DFT results

Within DFT (r2SCAN), the (1 0 -1) GaSi$_{3}$C$_{3}$N surface in Pm, No. 6 (terminated by Ga over C and, on the other side, terminated by C over Si) is found to have a mean surface energy of 3.76 J/m² and a mean tensile surface stress averaged over directions of 0.0 N/m.
Within DFT (r2SCAN), RuRb$_{2}$Br$_{2}$F$_{4}$ in P-1, No. 2 is found to have a distance to the next valence band of its spin of 0.01 eV.
MnCaTe$_{2}$ in P-3m1, No. 164 was studied in r2SCAN+rVV10 and HSE06, where its strongest infrared line equals 159 cm-1, its strongest infrared line's intensity equals 518 km/mol, its total infrared intensity equals 1123 km/mol and its highest polar longitudinal frequency equals 251 cm-1.
PtBaS$_{6}$ in P-1, No. 2 was studied in r2SCAN+rVV10, where its elastic constant (C44) equals 3.9 GPa, its elastic constant (C55) equals 6.7 GPa, its elastic constant (C66) equals 14.5 GPa, its elastic constant (C14) equals 3.6 GPa, its elastic constant (C15) equals -3.3 GPa and its elastic constant (C16) equals -3.5 GPa.
Within r2SCAN+rVV10 and HSE06, CuC$_{6}$H$_{8}$O$_{4}$·2H$_{2}$O in P-1, No. 2 is found to have a static dielectric constant of 3.8.
GaNiTa in F-43m, No. 216 was studied in r2SCAN shifted to the HSE06 gap, where its direct absorption at 589 nm equals 57 per μm and its efficiency of an ideal solar cell 0.5 μm thick by direct absorption equals 12.6 %.
A neutral Nb antisite on the Al site (site 6 of 6) in ordered Ta$_{0.25}$Nb$_{0.75}$Al$_{3}$ in P2/m, No. 10 (32-atom supercell, elemental reference states) was studied in rev-vdW-DF2 (remark: doubtful: it includes the strain energy of another functional's geometry), where its formation energy equals 1.30 eV.
SnBa$_{2}$Se$_{3}$F$_{2}$ in Pnma, No. 62 was studied in r2SCAN+rVV10, where its electrons per atom (filled shells, Se 4p) equals 4.8, its band centre from the valence band top (filled shells, Se 4p) equals -1.42 eV, its electrons per atom (filled shells, F 2p) equals 5.8 and its band centre from the valence band top (filled shells, F 2p) equals -3.95 eV.
amorphous Si30Te70 was studied in r2SCAN+rVV10 (remark: a learned potential made the glass), where its density equals 4.460 g/cm³, its Young's modulus equals 16.438 GPa, its mean coordination equals 2.643, its mean bond length equals 2.562 Å and its formation energy equals 0.021 eV/atom.
Rh$_{2}$Ho$_{5}$O$_{12}$ in C2/m, No. 12 was studied in hybrid DFT (HSE06) (remark: 4f levels left out), where its calculated band gap equals 0.77 eV.
BiAsO$_{4}$ in Pbcn, No. 60 was studied in PET-OMat-S (machine-learned potential), where its lowest optical phonon at the zone centre (negative if imaginary) equals 33.02 cm⁻¹.
Within DFT (r2SCAN), W2Mn2SiB4 in Immm is found to have a largest atomic moment of 2.28 μB, a magnetisation of 0.58 T, a size of the spin polarisation at Fermi level of 5 % and a lead of parallel spins over the best other order of 6 meV per magnetic atom.
Within r2SCAN+rVV10, YTc2O8 in P-3m1 is found to have a site moments (Tc) of 0.21 μB.
Within DFT (r2SCAN), ScZnAl in P-6m2 (remark: metallic, and in good metals electrons carry most of the heat) is found to have a bulk over shear modulus of 1.25, a longitudinal sound speed of 6.51 km/s, a transverse sound speed of 4.05 km/s, a mean sound speed of 4.46 km/s, a Debye temperature of 510 K and a minimum lattice thermal conductivity of 1.2 W/(m K).
Within DFT (r2SCAN), BaPd3Zn9 in C2/m is found to have a colour CIELAB (L*) of 84, a colour CIELAB (a*) of 1, a colour CIELAB (b*) of 7 and a colour CIELAB (C*) of 7.
the (0001) AlCr$_{2}$C MAX phase surface was studied in DFT (r2SCAN), where its surface energy equals 2.44 J/m2.
Ni3ZnInGa in P-6m2 was studied in DFT (PBEsol), where its net magnetic moment equals 0.00 μB/atom.
Within DFT (r2SCAN), 99Ru Mössbauer spectroscopy of Pt$_{3}$Ru in P4/mmm, No. 123 is found to have an isomer shift against Ru metal (Ru) of -0.24 mm/s, a quadrupole coupling (Ru) of -0.12 mm/s, a field gradient Vzz (Ru) of -1.61 ×10²¹ V/m² and a field gradient's asymmetry (Ru) of 0.00.
Within DFT (r2SCAN), SnNiIn in F-43m, No. 216 is found to have a formation energy of -0.20 eV/atom.
PtBa$_{8}$S$_{3}$I$_{4}$ in R-3m, No. 166 was studied in r2SCAN+rVV10, where its mean Bader charge (Ba) equals 1.29 e, its mean Bader charge (Pt) equals -2.11 e, its mean Bader charge (S) equals -1.55 e and its mean Bader charge (I) equals -0.88 e.
ordered Mg$_{0.5}$Zn$_{0.5}$O in P3m1, No. 156 (temperature: 600 K) was studied in DFT (r2SCAN), where its lattice thermal conductivity within one 100 nm grain (a) equals 4.6 W/(m K), its lattice thermal conductivity within one 100 nm grain (b) equals 4.6 W/(m K) and its lattice thermal conductivity within one 100 nm grain (c) equals 2.9 W/(m K).
ordered AgIn$_{0.5}$Ga$_{0.5}$Te$_{2}$ in I-42m, No. 121 was studied in r2SCAN with spin–orbit coupling (remark: The undoped crystal's own electrons and holes change the coefficient by 10 μV/K or more up to 10¹⁸ per cm³ at 300 K, up to 10¹⁹ at 600 K and up to 10²⁰ at 900 K, and the second set's often at heavier doping and lower temperature too. Those values, of which some even have their sign reversed, hang on the gap, and on giving electrons and holes the same relaxation time. r2SCAN usually makes a gap too narrow. HSE06 gives these bands a gap of 0.43 eV), where its undoped Seebeck coefficient with scattering by density of states (300 K) equals -101 μV/K, its undoped Seebeck coefficient with scattering by density of states (600 K) equals -59 μV/K and its undoped Seebeck coefficient with scattering by density of states (900 K) equals -48 μV/K.
O vacancy in Rb2TbYO4 in P-3m1 (site 2d at 1/3 2/3 0.59) was studied in r2SCAN with HSE06 band edges (remark: further charges may be stable), where its emission width at 300 K (electron capture at charge +2) equals 0.54 eV.
Within DFT (r2SCAN), Mn2RhPd9 in P4/mmm is found to have a net magnetic moment of 1.04 μB/atom.